Compound, Symmetry, Functional, Result
AuCd2AlSe4, I-42m, PET-MAD-S 1.6 (machine-learned potential), cell volume (16 atoms) 423.0 Å³
clinopyroxene MnCaSi2O6, -, PBE, cell volume 477.2 Å³; number of formula units Z 4